Simulation summary

NbSiZr (space group I4/mmm, No. 139) was studied in r2SCAN, where its unit-cell volume equals 217.4 Å³, its number of formula units Z equals 4 and its volume per atom equals 18.12 Å³.
Within r2SCAN, LaCu2Al3 (space group P6/mmm) is found to have a unit cell volume (6 atoms) of 105.7 Å³.
Within SG4, BaLaZn4 (space group P6/mmm, No. 191) is found to have a unit cell volume (Z = 1) of 146.1 Å³.
HgZrSe2 (space group R-3m) was studied in r2SCAN+rVV10, where its unit-cell volume (hexagonal axes) equals 322.3 Å³, its number of atoms in the cell equals 12 and its volume per atom equals 26.86 Å³.
Bi2MgO6 (space group P42/mnm, No. 136) was studied in PBEsol, where its volume of the conventional unit cell equals 231.1 Å³ and its number of formula units Z equals 2.
Within optB86b-vdW, AuGeLi2 (space group F-43m, No. 216) is found to have a cell volume of 238.3 Å³, a number of formula units Z of 4 and a volume per atom of 14.89 Å³.
Within PET-OMat-S (machine-learned potential), Cs3ScCl6 (space group Fm-3m) is found to have a unit-cell volume of 1545 Å³, a number of formula units Z of 4 and a volume per atom of 38.62 Å³.
Within r2SCAN, CaLaAl (space group P63/mmc) is found to have a unit cell volume (6 atoms) of 181.3 Å³ and a volume per atom of 30.22 Å³.
LiN2Sb (space group R-3m, No. 166) was studied in r2SCAN, where its unit cell volume (hexagonal axes, Z = 3) equals 132.6 Å³ and its volume per atom equals 11.05 Å³.
Al3PbTa2 (space group Fmmm, No. 69) was studied in OFR2, where its unit-cell volume equals 525.2 Å³ and its number of formula units Z equals 4.
Within PBEsol, γ-O8P2Zn3 (space group P21/c, No. 14) is found to have a conventional cell volume of 320.7 Å³, a number of formula units Z of 2 and a volume per atom of 12.33 Å³.
Cl5I3Si3 (space group P1, No. 1) was studied in r2SCAN+D4, where its unit cell volume (Z = 1) equals 393.0 Å³.
Cu2GeSe3TeZn (space group P1, No. 1) was studied in r2SCAN+rVV10, where its unit cell volume (8 atoms) equals 182.0 Å³.
Within rev-vdW-DF2, Cl (space group Cmce, No. 64) is found to have a unit-cell volume (8 atoms) of 206.5 Å³ and a volume per atom of 25.82 Å³.
Within r2SCAN+D4, Bi4ClI3Se4 (space group Cm, No. 8) is found to have a unit cell volume of 823.8 Å³, a number of formula units Z of 2 and a volume per atom of 34.33 Å³.
EuGePd2 (space group Pnma, No. 62) was studied in r2SCAN, where its volume of the conventional unit cell equals 308.3 Å³, its number of formula units Z equals 4 and its volume per atom equals 19.27 Å³.
Zr3TaN2 (space group P4/nmm) was studied in r2SCAN, where its volume of the conventional unit cell equals 182.9 Å³ and its number of atoms in the cell equals 12.
CoHfNiSc (space group Amm2, No. 38) was studied in r2SCAN, where its cell volume (8 atoms) equals 126.3 Å³ and its volume per atom equals 15.78 Å³.
Al2As2In3Sb3 (space group Imm2, No. 44) was studied in PBE, where its unit cell volume equals 618.3 Å³ and its number of formula units Z equals 2.
Within optB88-vdW, cubic O3PbTi is found to have a cell volume (5 atoms) of 62.58 Å³ and a volume per atom of 12.52 Å³.
Within PET-MAD-S 1.6 (machine-learned potential), Sc2GaAlN4 (space group P3m1) is found to have a unit cell volume of 100.7 Å³ and a number of formula units Z of 1.
C3Si5 (space group P3m1, No. 156) was studied in PET-OMAD-S (machine-learned potential), where its volume of the conventional unit cell (8 atoms) equals 96.87 Å³.
AgCaF8Li2 (space group C2/m, No. 12) was studied in r2SCAN, where its conventional cell volume (Z = 2) equals 301.9 Å³.
LiNSr2Te (space group P4/mmm, No. 123) was studied in PET-OMAD-S (machine-learned potential), where its cell volume equals 114.4 Å³, its number of formula units Z equals 1 and its volume per atom equals 22.88 Å³.
Al was studied in PBE, where its cell volume V equals 66.04 Å³ and its number of atoms in the cell equals 4.
Within r2SCAN, BaHf2N3 (space group P-3m1, No. 164) is found to have a unit cell volume (6 atoms) of 85.32 Å³.
Within r2SCAN, Zr4AlN3 (space group Pm-3m) is found to have a conventional cell volume of 113.0 Å³ and a number of atoms in the cell of 8.
Within r2SCAN+SOC, RhB (space group Immm) is found to have a volume of the unit cell of 85.60 Å³ and a number of formula units Z of 4.
LiRh2Zr (space group P4/mmm, No. 123) was studied in HSE06, where its volume of the unit cell (Z = 1) equals 59.12 Å³ and its volume per atom equals 14.78 Å³.
Within PET-OMAD-S+D3(BJ) (machine-learned potential), K4HCl2Br (space group P2/m) is found to have a volume of the conventional unit cell (8 atoms) of 228.6 Å³.
Within PET-MAD-S 1.6+D3(BJ) (machine-learned potential), C4H4GaI3N2 (space group P-1) is found to have a unit cell volume (Z = 2) of 542.6 Å³.
Ba2TaNbO6 (space group Fm-3m) was studied in rMS-RPBEl, where its unit cell volume equals 558.9 Å³ and its number of formula units Z equals 4.